Calculated properties

Ti2VSi2Ge (#65) by PBEsol+DMFT -> γ_el 10.002 mJ/(mol K²)
Mo6IrPt (#200) by PBEsol+DMFT -> γ_el 25.696 mJ/(mol K²)
Cr3Ru7 (#12) by PBEsol+DMFT -> γ_el 40.82 mJ/(mol K²)
Y6MnSn2 (#189) by PBEsol+DMFT -> γ_el 37.845 mJ/(mol K²)
CrB (Cmcm) by PBEsol+DMFT -> γ_el 4.124 mJ/(mol K²)
TiNbO4 (I41md), (110) surface, 4.7 Å film by PBEsol+DMFT -> γ_el 10.260 mJ/(mol K²)
SmNiSi (I41md) by PBEsol+DMFT -> γ_el 5.991 mJ/(mol K²)
L12 Ni3Ga by PBEsol+DMFT -> γ_el 23.488 mJ/(mol K²) [experiment: Sommerfeld coefficient = 24 mJ/(mol K²) (Cu3Au type)]
Ta2Ru (#123) by PBEsol+DMFT -> γ_el 5.949 mJ/(mol K²)
CoNi (#12), (001) facet, d_slab = 15.1 Å by PBEsol+DMFT -> γ_el 49.12 mJ/(mol K²)
RuCo2PtSi2 (#99) by PBEsol+DMFT -> γ_el 21.288 mJ/(mol K²)
PtNi7 (#65) by PBEsol+DMFT -> γ_el 122.00 mJ/(mol K²)
Ni5Sn (#65) by PBEsol+DMFT -> γ_el 31.050 mJ/(mol K²)
RuGaGe (F-43m) by PBEsol+DMFT -> γ_el 4.236 mJ/(mol K²)
CrRh8, (100) slab, ~8 Å thick ({110} of the parent cubic lattice) by PBEsol+DMFT -> γ_el 34.101 mJ/(mol K²)
HfNb2TaC4 (Pmmm) by PBEsol+DMFT -> γ_el 7.560 mJ/(mol K²)